DFT results

We ran r2SCAN on CuZn3 (No. 194) and found that its mean atomic volume is 13 Å3/atom. We ran r2SCAN on Ba4Pb2BiAsSb2 (No. 6) and found that its mean atomic volume is 41 Å3/atom.